Computed values

r2SCAN meta-GGA run on BaScHg₂Al₂ [P-3m1] finished: DOS within ~0.2 eV of E_F = 0.439 states/eV per atom
DFT (PBEsol) run on FeCoIn [I4mm] finished: DOS within ~0.2 eV of E_F = 0.759 states/eV per atom, mean magnitude of the group velocity on the Fermi surface = 3.480 10⁵ m/s, spin polarization ratio near the Fermi energy = -48.03 %, polycrystalline shear modulus in the Voigt-Reuss-Hill approximation = 59.72 GPa, Young's modulus (Voigt–Reuss–Hill average) = 157.4 GPa, single-crystal elastic constant C11 = 190.0 GPa
vdW-DF-C09 run on ordered Ta₀.₈Nb₀.₂Mo [P4/mmm] finished: DOS within ~0.2 eV of E_F = 0.652 states/eV per atom
v2-sregTM run on Cr₆CoNi [P-6m2] finished: DOS within ~0.2 eV of E_F = 1.258 states/eV per atom
DFT (PBEsol) run on MnRh₂Pt₆ [C2/m] (remark: not the ground state) finished: DOS within ~0.2 eV of E_F = 1.367 states/eV per atom, spin polarization ratio near the Fermi energy = 27.36 %, maximum local spin moment = 3.434 μB
r2SCAN meta-GGA run on Cr₆IrRh [Pm-3] finished: DOS within ~0.2 eV of E_F = 1.415 states/eV per atom
r2SCAN meta-GGA run on L12 MnPt3 [Pm-3m], -0.8% biaxial strain in the (110) plane finished: DOS within ~0.2 eV of E_F = 0.694 states/eV per atom, mean magnitude of the group velocity on the Fermi surface = 4.816 10⁵ m/s, spin polarization ratio near the Fermi energy = 21.45 %, maximum local spin moment = 4.116 μB, elastic strain energy = 2.344 meV atom⁻¹, average in-plane normal stress (+ tensile, − compressive) = -3.182 GPa; vs experiment: unstrained MnPt3 (Cu3Au type, Pm-3m): ordered moment 3.6 μB (for Mn, 77 K, neutron diffraction and magnetization)
r2SCAN meta-GGA run on Hf₂PtGe₂ [C2/m], (010) surface, t_film = 6.1 Å finished: DOS within ~0.2 eV of E_F = 0.675 states/eV per atom
optPBE-vdW run on Sc₃CP [Cmcm], (110) surface, t_film = 13.3 Å finished: DOS within ~0.2 eV of E_F = 0.910 states/eV per atom
rVV10 run on VCo₃Al₂ [P4/mmm], at the lattice parameters of ZrCo₃Al₂ finished: DOS within ~0.2 eV of E_F = 0.781 states/eV per atom, spin polarization ratio near the Fermi energy = 50.83 %, maximum local spin moment = 0.783 μB
r2SCAN meta-GGA run on NbAl₃CN₃ [P3m1] finished: DOS within ~0.2 eV of E_F = 0.243 states/eV per atom
BLYP run on KAu₂PO₄ [I-42m] finished: DOS within ~0.2 eV of E_F = 0.071 states/eV per atom
LDA (VWN) run on HfZrCGe [P-6m2] finished: DOS within ~0.2 eV of E_F = 0.362 states/eV per atom
WC run on Ba2WCuO6 [I4/mmm], +2% biaxial strain in the (001) plane (remark: doubtful: the run may have ended in a false, metastable or unconverged electronic or spin state) finished: DOS within ~0.2 eV of E_F = 0.357 states/eV per atom, maximum local spin moment = 0.000 μB
HISS run on ScTiS [P4/nmm] finished: DOS within ~0.2 eV of E_F = 0.206 states/eV per atom, spin polarization ratio near the Fermi energy = -39.56 %, maximum local spin moment = 0.778 μB
mBEEF run on HfInS2 [R-3m] finished: DOS within ~0.2 eV of E_F = 0.402 states/eV per atom, mean magnitude of the group velocity on the Fermi surface = 6.138 10⁵ m/s
r2SCAN meta-GGA run on Hf₅Pd₃ [P4/mmm], at the lattice parameters of Hf₅Ni₃ finished: DOS within ~0.2 eV of E_F = 0.687 states/eV per atom
HSE06 hybrid DFT run on Pd2Pt6In [Imm2], +2.25% biaxial strain in the (100) plane, other dimensions held finished: DOS within ~0.2 eV of E_F = 0.747 states/eV per atom, elastic strain energy = 20.86 meV atom⁻¹, average in-plane normal stress (+ tensile, − compressive) = 8.994 GPa
r2SCAN+D3(BJ)-ATM run on BaCuSO [Pmmm], uniaxial strain ε = -1.5% along [001] finished: DOS within ~0.2 eV of E_F = 0.340 states/eV per atom, mean magnitude of the group velocity on the Fermi surface = 4.918 10⁵ m/s
DFT-LDA run on AlVGe [P4/nmm] finished: DOS within ~0.2 eV of E_F = 0.723 states/eV per atom
optB88-vdW run on LaFeSi [P4/nmm], +1.5% biaxial strain parallel to (100) finished: DOS within ~0.2 eV of E_F = 0.962 states/eV per atom, elastic strain energy = 3.903 meV atom⁻¹, average in-plane normal stress (+ tensile, − compressive) = 2.018 GPa
r2SCAN meta-GGA run on B20 PtAl finished: DOS within ~0.2 eV of E_F = 0.192 states/eV per atom
BEEF-vdW run on Nb₃B₂ [P4/mbm] finished: DOS within ~0.2 eV of E_F = 0.270 states/eV per atom
r2SCAN meta-GGA run on In₂GaTe₃ [I4/mmm], (100) surface, t_film = 8.6 Å finished: DOS within ~0.2 eV of E_F = 0.314 states/eV per atom
PBEsol+SOC run on DyRu₂P₂ [I4/mmm] finished: DOS within ~0.2 eV of E_F = 1.161 states/eV per atom, maximum local spin moment = 4.520 μB, highest atom-resolved orbital moment m_L in absolute value = 2.672 μB
DFT-LDA run on AgAl6 [R-3m], (11-20) surface, 7.2 Å film finished: DOS within ~0.2 eV of E_F = 0.394 states/eV per atom
DFT (PBEsol) run on MoCr2C [Cmcm], +1.5% uniaxial strain along [100] finished: DOS within ~0.2 eV of E_F = 0.723 states/eV per atom, elastic strain energy = 2.390 meV atom⁻¹, uniaxial tensile stress (negative in compression) = 5.228 GPa
rSCAN run on TaCo [Immm] finished: DOS within ~0.2 eV of E_F = 0.723 states/eV per atom
r2SCAN meta-GGA run on α-AuTi3 [Pm-3m] finished: DOS within ~0.2 eV of E_F = 1.469 states/eV per atom, mean magnitude of the group velocity on the Fermi surface = 1.941 10⁵ m/s
AM05 run on WCu₂Al [P4/mmm] finished: DOS within ~0.2 eV of E_F = 0.250 states/eV per atom, mean magnitude of the group velocity on the Fermi surface = 6.854 10⁵ m/s
DFT (PBEsol) run on LaIrZn [Pnma], (010) surface, t_film = 8.3 Å finished: DOS within ~0.2 eV of E_F = 0.408 states/eV per atom
vdW-DF-cx run on NbCrF₆ [P4/mmm] finished: DOS within ~0.2 eV of E_F = 0.739 states/eV per atom, spin polarization ratio near the Fermi energy = 40.88 %, maximum local spin moment = 3.598 μB